| Compound | Symmetry | Functional | Result |
|---|---|---|---|
| Na3P4 | R-3c | r²SCAN | principal EFG component Vzz at the Na site 0.75 ×10²¹ V/m²; EFG asymmetry parameter η at the Na site 0.51; Na quadrupolar coupling constant CQ (absolute value) 1.88 MHz; max. NQR freq. (Na) 0.980 MHz |
| Cs2CdI2Cl2 | I4/mmm | r2SCAN+rVV10 | principal EFG component Vzz at the I site 28.7 ×10²¹ V/m²; EFG asymmetry parameter η at the I site 0.00; I quadrupolar coupling constant CQ (absolute value) 478 MHz; max. NQR freq. (I) 143 MHz; principal EFG component Vzz at the Cl site 10.9 ×10²¹ V/m²; EFG asymmetry parameter η at the Cl site 0.17 |
| CsRb2KV2O7 | C2/m | r²SCAN | principal EFG component Vzz at the V site 3.93 ×10²¹ V/m²; EFG asymmetry parameter η at the V site 0.29; V quadrupolar coupling constant CQ (absolute value) 4.94 MHz; max. NQR freq. (V) 1.05 MHz |
| ZrFe4Al8 | I4/mmm | r²SCAN | principal EFG component Vzz at the Zr site 1.90 ×10²¹ V/m²; EFG asymmetry parameter η at the Zr site 0.00; Zr quadrupolar coupling constant CQ (absolute value) 8.09 MHz; max. NQR freq. (Zr) 2.43 MHz; principal EFG component Vzz at the Fe site -2.58 ×10²¹ V/m²; EFG asymmetry parameter η at the Fe site 0.23 |
| Ni6Zn5In | Immm | r²SCAN | principal EFG component Vzz at the In site -4.65 ×10²¹ V/m²; EFG asymmetry parameter η at the In site 0.37; In quadrupolar coupling constant CQ (absolute value) 86.8 MHz; max. NQR freq. (In) 14.3 MHz |
| ZnMn4F10 | R-3m | r2SCAN+U | principal EFG component Vzz at the Zn site -1.53 ×10²¹ V/m²; EFG asymmetry parameter η at the Zn site 0.10; Zn quadrupolar coupling constant CQ (absolute value) 4.51 MHz; max. NQR freq. (Zn) 1.35 MHz |
| Cs2BaU2Se7 | I4/mmm | r2SCAN+rVV10 | principal EFG component Vzz at the Cs site 0.83 ×10²¹ V/m²; EFG asymmetry parameter η at the Cs site 0.00; Cs quadrupolar coupling constant CQ (absolute value) 0.069 MHz; max. NQR freq. (Cs) 0.015 MHz; principal EFG component Vzz at the Ba site -0.49 ×10²¹ V/m²; EFG asymmetry parameter η at the Ba site 0.00 |
| SrCu2SbAs | P4/nmm | r²SCAN | principal EFG component Vzz at the Sr site 0.71 ×10²¹ V/m²; EFG asymmetry parameter η at the Sr site 0.00; Sr quadrupolar coupling constant CQ (absolute value) 5.21 MHz; max. NQR freq. (Sr) 0.868 MHz; principal EFG component Vzz at the Sb site 0.89 ×10²¹ V/m²; EFG asymmetry parameter η at the Sb site 0.00 |
| Co2Pt7 | Fmmm | r²SCAN | principal EFG component Vzz at the Co site -5.07 ×10²¹ V/m²; max. NQR freq. (Co) 11.0 MHz |
| SbP4O12 | C2/c | r²SCAN | principal EFG component Vzz at the Sb site 2.55 ×10²¹ V/m²; EFG asymmetry parameter η at the Sb site 0.89; Sb quadrupolar coupling constant CQ (absolute value) 33.4 MHz; max. NQR freq. (Sb) 9.01 MHz |
| BaTa2Se6 | P-31m | r2SCAN+rVV10 | principal EFG component Vzz at the Ba site -0.42 ×10²¹ V/m²; EFG asymmetry parameter η at the Ba site 0.00; Ba quadrupolar coupling constant CQ (absolute value) 2.38 MHz; max. NQR freq. (Ba) 1.19 MHz; principal EFG component Vzz at the Ta site -12.3 ×10²¹ V/m²; EFG asymmetry parameter η at the Ta site 0.00 |
| Pb3TeO4I2 | Amm2 | r²SCAN | principal EFG component Vzz at the Te site -40.8 ×10²¹ V/m²; EFG asymmetry parameter η at the Te site 0.01; principal EFG component Vzz at the O site 8.65 ×10²¹ V/m²; EFG asymmetry parameter η at the O site 0.17; O quadrupolar coupling constant CQ (absolute value) 5.36 MHz; max. NQR freq. (O) 1.60 MHz |
| CuFe2Se4 | Fd-3m | r²SCAN | principal EFG component Vzz at the Cu site 0.09 ×10²¹ V/m²; EFG asymmetry parameter η at the Cu site 0.00; Cu quadrupolar coupling constant CQ (absolute value) 0.471 MHz; max. NQR freq. (Cu) 0.236 MHz; principal EFG component Vzz at the Fe site -6.31 ×10²¹ V/m²; EFG asymmetry parameter η at the Fe site 0.80 |
| BaSn3Sb2 | C2/m | r2SCAN+rVV10 | principal EFG component Vzz at the Ba site 2.24 ×10²¹ V/m²; EFG asymmetry parameter η at the Ba site 0.49; Ba quadrupolar coupling constant CQ (absolute value) 12.8 MHz; max. NQR freq. (Ba) 6.65 MHz |
| La7Pt5Ag | Cmcm | r²SCAN | principal EFG component Vzz at the Ag site -3.83 ×10²¹ V/m²; EFG asymmetry parameter η at the Ag site 0.15 |
| C20H12B2Br2 | P2_1/c | r2SCAN+rVV10 | principal EFG component Vzz at the B site -3.51 ×10²¹ V/m²; EFG asymmetry parameter η at the B site 0.98; B quadrupolar coupling constant CQ (absolute value) 3.44 MHz; max. NQR freq. (B) 1.98 MHz; principal EFG component Vzz at the Br site 39.7 ×10²¹ V/m²; EFG asymmetry parameter η at the Br site 0.48 |